- Ca3Ge3Te2S4 [P-3m1]: r²SCAN density 4.19 g/cm³, formation energy ΔE_cp relative to the most competing phases 101 meV atom⁻¹, cohesion energy 4.06 eV/atom
- ThCa2I6 [C2/m]: r2SCAN+rVV10 density 5.10 g/cm³, cohesion energy 3.65 eV/atom, density of states at the Fermi level 0.563 per eV per atom
- NbYN2Se [P-6m2]: GGA-PBEsol density 6.270 g/cm³, nearest-neighbor distance averaged over all atoms 2.211 Å, lattice parameter a 3.663 Å, lattice parameter c 13.17 Å, average distance between Se and its 6 nearest neighbours 2.905 Å
- SrPd2Cd2 [I4/mmm]: r²SCAN density 7.44 g/cm³, formation energy ΔE_cp relative to the most competing phases 98 meV atom⁻¹, cohesion energy 2.87 eV/atom, density of states at the Fermi level 0.34 per eV per atom
- Rh6SmGe4 [P-6m2]: r²SCAN density 10.32 g/cm³, formation energy ΔE_cp relative to the most competing phases -38 meV atom⁻¹, density of states at the Fermi level 0.35 per eV per atom
- TiCu4S4 [I-42m]: r2SCAN+rVV10 density 4.68 g/cm³, formation energy ΔE_cp relative to the most competing phases -39 meV atom⁻¹, cohesion energy 4.47 eV/atom
- NbVCP [R3m]: GGA-PBEsol density 6.324 g/cm³, nearest-neighbor distance averaged over all atoms 2.196 Å, lattice parameter a 3.145 Å, lattice parameter c 17.18 Å, ⟨d_NN⟩ (P site, 6-fold coordination) 2.537 Å
- Pb8LiCs6 [R-3]: r2SCAN+rVV10 density 5.75 g/cm³, cohesion energy 2.40 eV/atom, density of states at the Fermi level 0.518 per eV per atom
- Mg3La2Sb4 [P-3m1]: r2SCAN+rVV10 density 4.90 g/cm³, formation energy ΔE_cp relative to the most competing phases 27 meV atom⁻¹, cohesion energy 3.71 eV/atom
- Hg3Cs2I8 [Cm]: r2SCAN+rVV10 density 5.39 g/cm³, formation energy ΔE_cp relative to the most competing phases -2 meV atom⁻¹, cohesion energy 1.99 eV/atom; vs observed: density 5.14 g/cm³ (single crystal)
- VAlCsF6 [Imma]: GGA-PBE density 3.88 g/cm³, formation energy ΔE_cp relative to the most competing phases 6 meV atom⁻¹, cohesion energy 4.91 eV/atom
- CuCrF6 [P21/m]: r2SCAN+U density 4.16 g/cm³, formation energy ΔE_cp relative to the most competing phases 13 meV atom⁻¹